First-principles data

Task: estimate the r²SCAN+U result for monoclinic cesium actinium neptunium oxide Cs2AcNp3O12 (space group C2/m, #12).
Answer: Cs-site Vzz 7.55 ×10²¹ V/m², ηQ(Cs) 0.63, magnitude of the Cs quadrupole coupling constant 0.626 MHz, highest Cs NQR frequency 0.129 MHz, Ac-site Vzz -20.9 ×10²¹ V/m² and ηQ(Ac) 0.72

Task: estimate the DFT (r2SCAN) result for the (011) surface plane of MnP-type zirconium monotelluride (space group Pnma, #62).
Answer: vacuum work function 3.9 eV

Q: What does DFT (r2SCAN) give for tetragonal Ru2GeSi (space group P4/mmm, #123)?
A: The ε2^inter(0.5 eV) is 28, the ε2^inter(0.75 eV) is 12, the ε2^inter(1 eV) is 8.8, the ε2^inter(1.25 eV) is 11, the ε2^inter(1.5 eV) is 15 and the ε2^inter(2 eV) is 14.

Q: What does r²SCAN+rVV10 give for C6H10N2Na2O10S2Zn (space group P21/c)?
A: The theoretical bandgap energy is 4.8 eV.

Task: estimate the DFT (r2SCAN) result for orthorhombic americium molybdenum nitride Am2MoN4 (space group Fddd, #70).
Answer: ρλ figure of merit along the worst transport axis 105 ×10⁻¹⁶ Ω m² and spin polarization of the current 100 %

Q: What does DFT (r2SCAN) give for Y6Ni2Rh (space group Immm)?
A: The nearest-neighbour Ni–Ni distance is 2.21 angstrom, the closest Y–Ni contact distance is 2.68 angstrom and the closest Y–Rh contact distance is 2.87 angstrom.

Task: estimate the r²SCAN+rVV10 with HSE06 band edges result for I-42d AgAlSe2(101) on P4/nmm LaOF(100).
Answer: valence band discontinuity ΔEv (positive if higher in AgAlSe2) 1.34 eV and conduction band discontinuity ΔEc (positive if higher in AgAlSe2) -2.74 eV

Task: estimate the DFT (r2SCAN) result for hexagonal calcium beryllium silicide CaBeSi (space group P6_3/mmc, #194).
Answer: bulk modulus K 66 GPa

Task: estimate the r²SCAN+U result for monoclinic RhMnGdSrO6 (space group Pc, #7).
Answer: bulk modulus K 181 GPa

Q: What does r²SCAN+U give for tetragonal radium yttrium uranium oxide Ra2YUO6 (space group I4/m, #87)?
A: The hull distance is 0.0 meV atom⁻¹ and the mass density is 8.51 g cm⁻³.

Task: estimate the DFT (r2SCAN) result for tetragonal Ta5GeB2 (space group I4/mcm, #140).
Answer: formation energy per atom -0.7 eV/atom

Q: What does r²SCAN+U give for monoclinic lutetium tungsten oxide LuWO4 (space group P2/c, #13) (300 K)?
A: The 50% thermal conductivity accumulation frequency is 60 cm-1 and the 90% thermal conductivity accumulation frequency is 234 cm-1.

Q: What does DFT (r2SCAN) give for CoAs2 (space group P21/c)?
A: The bulk modulus K is 142 GPa.

Q: What does r²SCAN+rVV10 give for P4/mmm TaRu(101) on P4/mmm TiAlN2(001) [rock salt (100)]?
A: The work of interfacial separation is 3.61 J/m², the minimum interfacial distance is 2.33 angstrom and the work function of TaRu minus that of TiAlN2 is 3.15 eV.

Q: What does DFT (r2SCAN) give for the Sc 2p core level of rocksalt scandium monosulphide (space group Fm-3m, #225) (reference: scandium, in space group 194)?
A: The binding energy EB (EF = 0) is 399.11 eV, the ΔBE is 0.81 eV, the initial-state contribution to the core-level shift is 1.14 eV and the core-hole screening contribution to the binding energy shift is -0.32 eV.

Task: estimate the r²SCAN+U result for Mn7F16 (space group R-3).
Answer: separation of the two highest valence bands in the VBM spin channel 0.01 eV